AuInSb₂ (space group P4̄m2, No. 115)
functional: PBEsol
volume of the conventional unit cell (Z = 1): 126.0 Å³

WGdO₄Cl (space group C2/m, No. 12)
functional: r2SCAN
cell volume: 502.3 Å³
number of atoms in the cell: 28

WMo₃Ni₄Se₁₆ (space group C2, No. 5)
functional: r2SCAN
conventional cell volume: 923.2 Å³
number of formula units Z: 2

Be₂CdS₂Se (space group Imm2, No. 44)
functional: PET-OMat-S (machine-learned potential)
unit cell volume: 222.5 Å³
number of formula units Z: 2

In₂Yb (space group P6₃/mmc, No. 194)
functional: r2SCAN
cell volume (6 atoms): 157.0 Å³

Sc4Si (space group P-421c)
functional: r2SCAN
volume of the conventional unit cell (10 atoms): 227.4 Å³
volume per atom: 22.74 Å³

Ca₃F₇ (space group C2/m, No. 12)
functional: r2SCAN
unit cell volume (20 atoms): 254.6 Å³

CuW₇ (space group C2/m, No. 12)
functional: GFN1-xTB (tight binding)
unit cell volume (Z = 2): 269.1 Å³

Bi₆Ca₃Te₂Cl₈ (space group R3̄m, No. 166)
functional: r2SCAN+rVV10
volume of the conventional unit cell (hexagonal axes): 1787 Å³
number of formula units Z: 3

zirconia (ZrO₂) (space group C2/m, No. 12)
functional: r2SCAN
unit-cell volume: 760.8 Å³
number of atoms in the cell: 48

InAg₂Te₃ (space group Cc, No. 9)
functional: r2SCAN+rVV10
unit cell volume: 776.6 Å³
number of atoms in the cell: 24

rock-salt scandium nitride (space group Fm3̄m, No. 225)
functional: PBEsol
cell volume V: 89.02 Å³
number of atoms in the cell: 8
volume per atom: 11.13 Å³